Calculated properties

La1 Mn2 N1 Si1 in Cmcm, orthorhombic was studied in DFT (r2SCAN), where its B/G ratio equals 1.31, its longitudinal wave velocity equals 5.68 km s⁻¹, its transverse elastic wave velocity vt equals 3.49 km s⁻¹, its average elastic wave velocity vm equals 3.85 km s⁻¹, its ΘD equals 455 K and its κL,min equals 1.1 W/m-K.

Cr1 Fe7 in I4/mmm, tetragonal was studied in DFT (r2SCAN) (remark: metallic, and in good metals electrons carry most of the heat), where its B/G ratio equals 1.84, its longitudinal wave velocity equals 5.80 km s⁻¹, its transverse elastic wave velocity vt equals 3.26 km s⁻¹, its average elastic wave velocity vm equals 3.63 km s⁻¹, its ΘD equals 475 K and its κL,min equals 1.3 W/m-K.

Within DFT (r2SCAN), Al6 Co1 Ir5 in Cmmm, orthorhombic (remark: metallic, and in good metals electrons carry most of the heat) is found to have a B/G ratio of 1.85, a longitudinal wave velocity of 5.70 km s⁻¹, a transverse elastic wave velocity vt of 3.20 km s⁻¹, an average elastic wave velocity vm of 3.56 km s⁻¹, a ΘD of 449 K and a κL,min of 1.2 W/m-K.

Bi1 Pd2 Pt4 in C2/m, monoclinic was studied in DFT (r2SCAN) (remark: metallic, and in good metals electrons carry most of the heat), where its B/G ratio equals 6.83, its longitudinal wave velocity equals 3.60 km s⁻¹, its transverse elastic wave velocity vt equals 1.26 km s⁻¹, its average elastic wave velocity vm equals 1.43 km s⁻¹, its ΘD equals 168 K and its κL,min equals 0.53 W/m-K.

Within DFT (r2SCAN), Au1 Ti1 Zr2 in Ama2, orthorhombic (remark: metallic, and in good metals electrons carry most of the heat) is found to have a B/G ratio of 2.13, a longitudinal wave velocity of 4.75 km s⁻¹, a transverse elastic wave velocity vt of 2.55 km s⁻¹, an average elastic wave velocity vm of 2.85 km s⁻¹, a ΘD of 315 K and a κL,min of 0.76 W/m-K.

Within DFT (r2SCAN), Ag2 La8 Pd1 in C2/m, monoclinic (remark: metallic, and in good metals electrons carry most of the heat) is found to have a B/G ratio of 2.71, a longitudinal wave velocity of 2.85 km s⁻¹, a transverse elastic wave velocity vt of 1.42 km s⁻¹, an average elastic wave velocity vm of 1.59 km s⁻¹, a ΘD of 150 K and a κL,min of 0.32 W/m-K.

MoRh3Ga2 in P4/mmm was studied in DFT (r2SCAN) (remark: metallic, and in good metals electrons carry most of the heat), where its B/G ratio equals 2.40, its longitudinal wave velocity equals 5.85 km s⁻¹, its transverse elastic wave velocity vt equals 3.03 km s⁻¹, its average elastic wave velocity vm equals 3.39 km s⁻¹, its ΘD equals 421 K and its κL,min equals 1.2 W/m-K.

N1 Se2 Ti6 in C2/m, monoclinic was studied in DFT (r2SCAN) (remark: metallic, and in good metals electrons carry most of the heat), where its B/G ratio equals 1.99, its longitudinal wave velocity equals 6.62 km s⁻¹, its transverse elastic wave velocity vt equals 3.63 km s⁻¹, its average elastic wave velocity vm equals 4.05 km s⁻¹, its ΘD equals 493 K and its κL,min equals 1.3 W/m-K.

Ge1 Mg1 Rh1 in Pnma, orthorhombic was studied in DFT (r2SCAN) (remark: metallic, and in good metals electrons carry most of the heat), where its B/G ratio equals 2.79, its longitudinal wave velocity equals 5.20 km s⁻¹, its transverse elastic wave velocity vt equals 2.56 km s⁻¹, its average elastic wave velocity vm equals 2.87 km s⁻¹, its ΘD equals 338 K and its κL,min equals 0.90 W/m-K.

Within DFT (r2SCAN), CAS2 in P-1, triclinic is found to have a B/G ratio of 2.25, a longitudinal wave velocity of 7.38 km s⁻¹, a transverse elastic wave velocity vt of 3.90 km s⁻¹, an average elastic wave velocity vm of 4.36 km s⁻¹, a ΘD of 551 K and a κL,min of 1.5 W/m-K. In the lab, CaAl2Si2O8 (anorthite, P-1) shows a transverse speed of sound of 3.93 km/s (polycrystal, 298 K, hot-isostatic-pressed, ambient pressure, ultrasonic interferometry). In the lab, CaAl2Si2O8 (plagioclase, P-1) shows a longitudinal speed of sound of 7.29 km/s (polycrystal).

Au1 Gd1 Pb1 in F-43m, cubic was studied in DFT (r2SCAN) (remark: metallic, and in good metals electrons carry most of the heat), where its B/G ratio equals 2.13, its longitudinal wave velocity equals 3.29 km s⁻¹, its transverse elastic wave velocity vt equals 1.77 km s⁻¹, its average elastic wave velocity vm equals 1.97 km s⁻¹, its ΘD equals 197 K and its κL,min equals 0.43 W/m-K.

Within DFT (r2SCAN), Cu5 Fe1 in C2/m, monoclinic (remark: metallic, and in good metals electrons carry most of the heat) is found to have a B/G ratio of 2.78, a longitudinal wave velocity of 5.15 km s⁻¹, a transverse elastic wave velocity vt of 2.54 km s⁻¹, an average elastic wave velocity vm of 2.85 km s⁻¹, a ΘD of 375 K and a κL,min of 1.1 W/m-K.

gadolinium antimonide in Fm-3m, cubic was studied in r²SCAN+rVV10 (remark: metallic, and in good metals electrons carry most of the heat), where its B/G ratio equals 1.61, its longitudinal wave velocity equals 3.89 km s⁻¹, its transverse elastic wave velocity vt equals 2.27 km s⁻¹, its average elastic wave velocity vm equals 2.52 km s⁻¹, its ΘD equals 241 K and its κL,min equals 0.48 W/m-K.

La5 P4 Se1 in Immm, orthorhombic was studied in r²SCAN+rVV10 (remark: metallic, and in good metals electrons carry most of the heat), where its B/G ratio equals 1.66, its longitudinal wave velocity equals 5.13 km s⁻¹, its transverse elastic wave velocity vt equals 2.96 km s⁻¹, its average elastic wave velocity vm equals 3.29 km s⁻¹, its ΘD equals 323 K and its κL,min equals 0.67 W/m-K.

Within DFT (r2SCAN), B1 Ge1 Li1 S4 in I-4, tetragonal is found to have a B/G ratio of 1.79, a longitudinal wave velocity of 5.48 km s⁻¹, a transverse elastic wave velocity vt of 3.10 km s⁻¹, an average elastic wave velocity vm of 3.45 km s⁻¹, a ΘD of 384 K and a κL,min of 0.91 W/m-K.

Within DFT (r2SCAN), Cr7 Ti6 in R-3m, rhombohedral (remark: metallic, and in good metals electrons carry most of the heat) is found to have a B/G ratio of 3.94, a longitudinal wave velocity of 5.75 km s⁻¹, a transverse elastic wave velocity vt of 2.51 km s⁻¹, an average elastic wave velocity vm of 2.83 km s⁻¹, a ΘD of 351 K and a κL,min of 1.0 W/m-K.

Zr4SnSb7 in Pm was studied in DFT (r2SCAN) (remark: metallic, and in good metals electrons carry most of the heat), where its B/G ratio equals 1.56, its longitudinal wave velocity equals 4.70 km s⁻¹, its transverse elastic wave velocity vt equals 2.76 km s⁻¹, its average elastic wave velocity vm equals 3.06 km s⁻¹, its ΘD equals 315 K and its κL,min equals 0.68 W/m-K.

MgZrCu2 in P63/mmc was studied in DFT (r2SCAN) (remark: metallic, and in good metals electrons carry most of the heat), where its B/G ratio equals 1.94, its longitudinal wave velocity equals 5.43 km s⁻¹, its transverse elastic wave velocity vt equals 3.00 km s⁻¹, its average elastic wave velocity vm equals 3.34 km s⁻¹, its ΘD equals 392 K and its κL,min equals 0.99 W/m-K.

Mg1 Mn2 O8 V2 in Amm2, orthorhombic was studied in r²SCAN+U, where its B/G ratio equals 2.43, its longitudinal wave velocity equals 6.50 km s⁻¹, its transverse elastic wave velocity vt equals 3.35 km s⁻¹, its average elastic wave velocity vm equals 3.75 km s⁻¹, its ΘD equals 482 K and its κL,min equals 1.4 W/m-K.

Au1 Si1 Sr2 in P21/m, monoclinic was studied in DFT (r2SCAN) (remark: metallic, and in good metals electrons carry most of the heat), where its B/G ratio equals 1.98, its longitudinal wave velocity equals 3.51 km s⁻¹, its transverse elastic wave velocity vt equals 1.93 km s⁻¹, its average elastic wave velocity vm equals 2.15 km s⁻¹, its ΘD equals 208 K and its κL,min equals 0.43 W/m-K.

Within r²SCAN+rVV10, As1 Bi4 La8 Te3 in R-3m, rhombohedral (remark: metallic, and in good metals electrons carry most of the heat) is found to have a B/G ratio of 1.81, a longitudinal wave velocity of 3.73 km s⁻¹, a transverse elastic wave velocity vt of 2.11 km s⁻¹, an average elastic wave velocity vm of 2.34 km s⁻¹, a ΘD of 214 K and a κL,min of 0.42 W/m-K.

Fe1 Mn2 in I4/mmm, tetragonal was studied in DFT (r2SCAN) (remark: metallic, and in good metals electrons carry most of the heat), where its B/G ratio equals 2.40, its longitudinal wave velocity equals 4.65 km s⁻¹, its transverse elastic wave velocity vt equals 2.41 km s⁻¹, its average elastic wave velocity vm equals 2.69 km s⁻¹, its ΘD equals 341 K and its κL,min equals 0.95 W/m-K.

Within DFT (r2SCAN), m-lithium zirconate is found to have a B/G ratio of 1.87, a longitudinal wave velocity of 6.72 km s⁻¹, a transverse elastic wave velocity vt of 3.75 km s⁻¹, an average elastic wave velocity vm of 4.18 km s⁻¹, a ΘD of 575 K and a κL,min of 1.7 W/m-K.

Within DFT (r2SCAN), Co2 Y2 Zn1 in C2/c, monoclinic (remark: metallic, and in good metals electrons carry most of the heat) is found to have a B/G ratio of 2.44, a longitudinal wave velocity of 4.16 km s⁻¹, a transverse elastic wave velocity vt of 2.14 km s⁻¹, an average elastic wave velocity vm of 2.40 km s⁻¹, a ΘD of 269 K and a κL,min of 0.67 W/m-K.

Within DFT (r2SCAN), In2 Mg1 Ni3 in P6/mmm, hexagonal (remark: metallic, and in good metals electrons carry most of the heat) is found to have a B/G ratio of 2.24, a longitudinal wave velocity of 4.91 km s⁻¹, a transverse elastic wave velocity vt of 2.60 km s⁻¹, an average elastic wave velocity vm of 2.90 km s⁻¹, a ΘD of 338 K and a κL,min of 0.86 W/m-K.

HfTiMo4 in F-43m was studied in DFT (r2SCAN) (remark: metallic, and in good metals electrons carry most of the heat), where its B/G ratio equals 2.95, its longitudinal wave velocity equals 5.52 km s⁻¹, its transverse elastic wave velocity vt equals 2.67 km s⁻¹, its average elastic wave velocity vm equals 3.00 km s⁻¹, its ΘD equals 345 K and its κL,min equals 0.90 W/m-K.

Co1 O6 Te1 Y1 in P-31c, trigonal was studied in r²SCAN+U, where its B/G ratio equals 2.02, its longitudinal wave velocity equals 6.99 km s⁻¹, its transverse elastic wave velocity vt equals 3.82 km s⁻¹, its average elastic wave velocity vm equals 4.26 km s⁻¹, its ΘD equals 556 K and its κL,min equals 1.6 W/m-K.

Cu3 Nb1 O16 P4 in Pm, monoclinic was studied in DFT (r2SCAN), where its B/G ratio equals 1.18, its longitudinal wave velocity equals 5.03 km s⁻¹, its transverse elastic wave velocity vt equals 3.17 km s⁻¹, its average elastic wave velocity vm equals 3.49 km s⁻¹, its ΘD equals 459 K and its κL,min equals 1.2 W/m-K.

O6 Sn1 Sr1 W1 in P-31c, trigonal was studied in DFT (r2SCAN), where its B/G ratio equals 2.27, its longitudinal wave velocity equals 4.99 km s⁻¹, its transverse elastic wave velocity vt equals 2.63 km s⁻¹, its average elastic wave velocity vm equals 2.94 km s⁻¹, its ΘD equals 359 K and its κL,min equals 0.96 W/m-K.

Within DFT (r2SCAN), Ca1 Pd5 Sc4 in P4/mmm, tetragonal (remark: metallic, and in good metals electrons carry most of the heat) is found to have a B/G ratio of 2.62, a longitudinal wave velocity of 4.74 km s⁻¹, a transverse elastic wave velocity vt of 2.39 km s⁻¹, an average elastic wave velocity vm of 2.68 km s⁻¹, a ΘD of 300 K and a κL,min of 0.75 W/m-K.

SrAl2Te4 in P4/nbm was studied in r²SCAN+rVV10, where its B/G ratio equals 1.62, its longitudinal wave velocity equals 3.35 km s⁻¹, its transverse elastic wave velocity vt equals 1.95 km s⁻¹, its average elastic wave velocity vm equals 2.17 km s⁻¹, its ΘD equals 201 K and its κL,min equals 0.39 W/m-K.

B4 Ir4 Rh1 Y2 in Fmmm, orthorhombic was studied in DFT (r2SCAN) (remark: metallic, and in good metals electrons carry most of the heat), where its B/G ratio equals 1.89, its longitudinal wave velocity equals 5.59 km s⁻¹, its transverse elastic wave velocity vt equals 3.12 km s⁻¹, its average elastic wave velocity vm equals 3.47 km s⁻¹, its ΘD equals 432 K and its κL,min equals 1.1 W/m-K.